DFT results

Crystal & Symmetry & Method & Remark & Result \\
\hline
rhombohedral thallium(I) oxide & R$\bar{3}$m & r²SCAN+SOC & The undoped crystal's own electrons and holes change the coefficient by 10 μV/K or more up to 10¹⁸ per cm³ at 600 K and up to 10¹⁹ at 900 K, and the second set's often at heavier doping and lower temperature too. Those values, of which some even have their sign reversed, hang on the gap, and on giving electrons and holes the same relaxation time. r2SCAN usually makes a gap too narrow. HSE06 gives these bands a gap of 0.89 eV & σ$_{a}$/τ (undoped, 600 K) 0.035 ×10¹⁸ per Ω m s; σ$_{a}$/τ (undoped, 900 K) 0.59 ×10¹⁸ per Ω m s; conductivity-to-relaxation-time ratio (undoped, c direction, 600 K) 0.026 ×10¹⁸ per Ω m s; conductivity-to-relaxation-time ratio (undoped, c direction, 900 K) 0.44 ×10¹⁸ per Ω m s \\
trigonal MgGeSe$_{2}$ & P$\bar{3}$m1 & r²SCAN+SOC & The undoped crystal's own electrons and holes change the coefficient by 10 μV/K or more up to 10¹⁸ per cm³ at 900 K, and the second set's often at heavier doping and lower temperature too. Those values hang on the gap, and on giving electrons and holes the same relaxation time. r2SCAN usually makes a gap too narrow. HSE06 gives these bands a gap of 1.33 eV & σ/τ (undoped, 600 K) 0.00013 ×10¹⁸ per Ω m s; σ/τ (undoped, 900 K) 0.010 ×10¹⁸ per Ω m s \\
ZnSc2S4 & Fd-3m & r²SCAN+SOC & The undoped crystal's own electrons and holes change the coefficient by 10 μV/K or more up to 10¹⁸ per cm³ at 900 K, and the second set's often at heavier doping and lower temperature too. Those values hang on the gap, and on giving electrons and holes the same relaxation time. r2SCAN usually makes a gap too narrow. HSE06 gives these bands a gap of 1.53 eV & σ/τ (undoped, 600 K) 0.00070 ×10¹⁸ per Ω m s; σ/τ (undoped, 900 K) 0.024 ×10¹⁸ per Ω m s \\
trigonal ZnVAsO$_{6}$ & P$\bar{3}$1c & r²SCAN+SOC & - & σ$_{a}$/τ (undoped, 900 K) 0.00085 ×10¹⁸ per Ω m s; conductivity-to-relaxation-time ratio (undoped, c direction, 900 K) 0.00040 ×10¹⁸ per Ω m s \\
tetragonal NdTeCl & P4/nmm & r²SCAN+SOC & The undoped crystal's own electrons and holes change the coefficient by 10 μV/K or more up to 10¹⁸ per cm³ at 600 K and up to 10¹⁹ at 900 K, and the second set's often at heavier doping and lower temperature too. Those values hang on the gap, and on giving electrons and holes the same relaxation time. r2SCAN usually makes a gap too narrow. In the DFT code and without spin-orbit coupling, HSE06 gives these bands a gap of 1.00 eV & σ$_{a}$/τ (undoped, 300 K) 0.00037 ×10¹⁸ per Ω m s; σ$_{a}$/τ (undoped, 600 K) 0.066 ×10¹⁸ per Ω m s; σ$_{a}$/τ (undoped, 900 K) 0.48 ×10¹⁸ per Ω m s; conductivity-to-relaxation-time ratio (undoped, c direction, 300 K) 8.2e-05 ×10¹⁸ per Ω m s; conductivity-to-relaxation-time ratio (undoped, c direction, 600 K) 0.016 ×10¹⁸ per Ω m s; conductivity-to-relaxation-time ratio (undoped, c direction, 900 K) 0.13 ×10¹⁸ per Ω m s \\
orthorhombic BaYAgTeSe$_{2}$ & Cmcm & r²SCAN+SOC & - & σ$_{a}$/τ (undoped, 600 K) 8.9e-05 ×10¹⁸ per Ω m s; σ$_{a}$/τ (undoped, 900 K) 0.0073 ×10¹⁸ per Ω m s; intrinsic σ/τ along b at 600 K 1.3e-05 ×10¹⁸ per Ω m s; intrinsic σ/τ along b at 900 K 0.0011 ×10¹⁸ per Ω m s; conductivity-to-relaxation-time ratio (undoped, c direction, 600 K) 4.4e-05 ×10¹⁸ per Ω m s; conductivity-to-relaxation-time ratio (undoped, c direction, 900 K) 0.0035 ×10¹⁸ per Ω m s \\
monoclinic AgBi$_{2}$S$_{3}$Cl & P2$_{1}$/m & HSE06+SOC & - & electrical conductivity per relaxation time σ/τ of the undoped material in its most conductive direction at 600 K 0.00016 ×10¹⁸ per Ω m s; electrical conductivity per relaxation time σ/τ of the undoped material in its most conductive direction at 900 K 0.013 ×10¹⁸ per Ω m s; σ$_{2}$/τ (undoped, 600 K) 9.6e-05 ×10¹⁸ per Ω m s; σ$_{2}$/τ (undoped, 900 K) 0.0079 ×10¹⁸ per Ω m s; undoped σ/τ along the least conducting axis at 600 K 7e-05 ×10¹⁸ per Ω m s; undoped σ/τ along the least conducting axis at 900 K 0.0053 ×10¹⁸ per Ω m s \\
cubic SrPtSi & P2$_{1}$3 & r²SCAN+SOC & The undoped crystal's own electrons and holes change the coefficient by 10 μV/K or more up to 10²¹ per cm³ at 300 K, up to 10²¹ at 600 K and up to 10²¹ at 900 K, and the second set's often at heavier doping and lower temperature too. Those values hang on the overlap, and on giving electrons and holes the same relaxation time. HSE06 gives these bands no gap & σ/τ (undoped, 300 K) 140 ×10¹⁸ per Ω m s; σ/τ (undoped, 600 K) 140 ×10¹⁸ per Ω m s; σ/τ (undoped, 900 K) 140 ×10¹⁸ per Ω m s \\
LiSrAs & Pnma & r²SCAN+SOC & - & σ/τ (undoped, 900 K) 0.00078 ×10¹⁸ per Ω m s \\
tetragonal Sr$_{2}$CaBN$_{3}$ & P4/mmm & r²SCAN+SOC & - & σ$_{a}$/τ (undoped, 900 K) 0.0039 ×10¹⁸ per Ω m s; conductivity-to-relaxation-time ratio (undoped, c direction, 900 K) 0.0048 ×10¹⁸ per Ω m s \\
tetragonal ordered Mg$_{0.2}$Hg$_{0.4}$Cd$_{0.4}$Se & I$\bar{4}$m2 & HSE06+SOC & - & σ/τ (undoped, 600 K) 0.00083 ×10¹⁸ per Ω m s; σ/τ (undoped, 900 K) 0.025 ×10¹⁸ per Ω m s \\
covellite CuS & P63/mmc & HSE06+SOC & - & σ$_{a}$/τ (undoped, 300 K) 400 ×10¹⁸ per Ω m s; σ$_{a}$/τ (undoped, 600 K) 400 ×10¹⁸ per Ω m s; σ$_{a}$/τ (undoped, 900 K) 390 ×10¹⁸ per Ω m s; conductivity-to-relaxation-time ratio (undoped, c direction, 300 K) 41 ×10¹⁸ per Ω m s; conductivity-to-relaxation-time ratio (undoped, c direction, 600 K) 41 ×10¹⁸ per Ω m s; conductivity-to-relaxation-time ratio (undoped, c direction, 900 K) 41 ×10¹⁸ per Ω m s \\
MgTa2S4 & Imm2 & HSE06+SOC & - & σ$_{a}$/τ (undoped, 300 K) 0.00013 ×10¹⁸ per Ω m s; σ$_{a}$/τ (undoped, 600 K) 0.043 ×10¹⁸ per Ω m s; σ$_{a}$/τ (undoped, 900 K) 0.40 ×10¹⁸ per Ω m s; intrinsic σ/τ along b at 300 K 0.00023 ×10¹⁸ per Ω m s; intrinsic σ/τ along b at 600 K 0.076 ×10¹⁸ per Ω m s; intrinsic σ/τ along b at 900 K 0.68 ×10¹⁸ per Ω m s \\
orthorhombic silicon monosulfide & Cmc2$_{1}$ & r²SCAN+SOC & The undoped crystal's own electrons and holes change the coefficient by 10 μV/K or more up to 10¹⁹ per cm³ at 600 K and up to 10¹⁹ at 900 K, and the second set's often at heavier doping and lower temperature too. Those values, of which some even have their sign reversed, hang on the gap, and on giving electrons and holes the same relaxation time. r2SCAN usually makes a gap too narrow. HSE06 gives these bands a gap of 0.83 eV & σ$_{a}$/τ (undoped, 300 K) 0.00096 ×10¹⁸ per Ω m s; σ$_{a}$/τ (undoped, 600 K) 0.081 ×10¹⁸ per Ω m s; σ$_{a}$/τ (undoped, 900 K) 0.46 ×10¹⁸ per Ω m s; intrinsic σ/τ along b at 300 K 0.00068 ×10¹⁸ per Ω m s; intrinsic σ/τ along b at 600 K 0.051 ×10¹⁸ per Ω m s; intrinsic σ/τ along b at 900 K 0.25 ×10¹⁸ per Ω m s \\
PbCl2-type thorium disulfide & - & HSE06+SOC & - & σ/τ (undoped, 900 K) 9e-05 ×10¹⁸ per Ω m s \\
triclinic Ag$_{4}$Hg$_{3}$Sn$_{2}$Se$_{9}$ & P1 & r²SCAN+SOC & The undoped crystal's own electrons and holes change the coefficient by 10 μV/K or more up to 10¹⁸ per cm³ at 600 K and up to 10¹⁹ at 900 K, and the second set's often at heavier doping and lower temperature too. Those values, of which some even have their sign reversed, hang on the gap, and on giving electrons and holes the same relaxation time. r2SCAN usually makes a gap too narrow. HSE06 gives these bands a gap of 0.95 eV & electrical conductivity per relaxation time σ/τ of the undoped material in its most conductive direction at 300 K 8.3e-05 ×10¹⁸ per Ω m s; electrical conductivity per relaxation time σ/τ of the undoped material in its most conductive direction at 600 K 0.036 ×10¹⁸ per Ω m s; electrical conductivity per relaxation time σ/τ of the undoped material in its most conductive direction at 900 K 0.34 ×10¹⁸ per Ω m s; σ$_{2}$/τ (undoped, 300 K) 6.8e-05 ×10¹⁸ per Ω m s; σ$_{2}$/τ (undoped, 600 K) 0.034 ×10¹⁸ per Ω m s; σ$_{2}$/τ (undoped, 900 K) 0.34 ×10¹⁸ per Ω m s \\
orthorhombic ordered In$_{2}$Se$_{0.5}$S$_{2.5}$ & Pmmn & HSE06+SOC & - & σ$_{a}$/τ (undoped, 900 K) 0.0027 ×10¹⁸ per Ω m s; intrinsic σ/τ along b at 900 K 0.0033 ×10¹⁸ per Ω m s; conductivity-to-relaxation-time ratio (undoped, c direction, 900 K) 0.0028 ×10¹⁸ per Ω m s \\
monoclinic SrSnSe$_{2}$ & Cm & r²SCAN+SOC & The undoped crystal's own electrons and holes change the coefficient by 10 μV/K or more up to 10¹⁸ per cm³ at 600 K and up to 10¹⁹ at 900 K, and the second set's often at heavier doping and lower temperature too. Those values hang on the gap, and on giving electrons and holes the same relaxation time. r2SCAN usually makes a gap too narrow. HSE06 gives these bands a gap of 0.62 eV & σ/τ (undoped, 300 K) 8.5e-05 ×10¹⁸ per Ω m s; σ/τ (undoped, 600 K) 0.030 ×10¹⁸ per Ω m s; σ/τ (undoped, 900 K) 0.28 ×10¹⁸ per Ω m s \\
Bi2In2Se5 & P-3m1 & r²SCAN+SOC & The undoped crystal's own electrons and holes change the coefficient by 10 μV/K or more up to 10²⁰ per cm³ at 300 K, up to 10²¹ at 600 K and up to 10²¹ at 900 K, and the second set's often at heavier doping and lower temperature too. Those values, of which some even have their sign reversed, hang on the overlap, and on giving electrons and holes the same relaxation time. r2SCAN can close a real gap. HSE06 gives these bands no gap & σ/τ (undoped, 300 K) 50 ×10¹⁸ per Ω m s; σ/τ (undoped, 600 K) 56 ×10¹⁸ per Ω m s; σ/τ (undoped, 900 K) 63 ×10¹⁸ per Ω m s \\
Ca3Si9B36C & R3m & r²SCAN+SOC & - & σ/τ (undoped, 900 K) 7.8e-05 ×10¹⁸ per Ω m s \\
monoclinic La$_{2}$AgP$_{2}$O & C2/m & HSE06+SOC & - & σ/τ (undoped, 300 K) 4.4e-05 ×10¹⁸ per Ω m s; σ/τ (undoped, 600 K) 0.028 ×10¹⁸ per Ω m s; σ/τ (undoped, 900 K) 0.29 ×10¹⁸ per Ω m s \\
monoclinic niobium diphosphide & C2/m & HSE06+SOC & - & σ/τ (undoped, 300 K) 17 ×10¹⁸ per Ω m s; σ/τ (undoped, 600 K) 21 ×10¹⁸ per Ω m s; σ/τ (undoped, 900 K) 27 ×10¹⁸ per Ω m s \\
MoSeS & P-3m1 & HSE06+SOC & - & σ$_{a}$/τ (undoped, 600 K) 5.5e-05 ×10¹⁸ per Ω m s; σ$_{a}$/τ (undoped, 900 K) 0.0060 ×10¹⁸ per Ω m s; conductivity-to-relaxation-time ratio (undoped, c direction, 600 K) 2.8e-05 ×10¹⁸ per Ω m s; conductivity-to-relaxation-time ratio (undoped, c direction, 900 K) 0.0023 ×10¹⁸ per Ω m s \\
orthorhombic ordered W$_{0.5}$Mo$_{0.5}$S$_{2}$ & Cmm2 & HSE06+SOC & - & σ$_{a}$/τ (undoped, 900 K) 0.0010 ×10¹⁸ per Ω m s; intrinsic σ/τ along b at 900 K 0.00063 ×10¹⁸ per Ω m s; conductivity-to-relaxation-time ratio (undoped, c direction, 900 K) 0.00093 ×10¹⁸ per Ω m s \\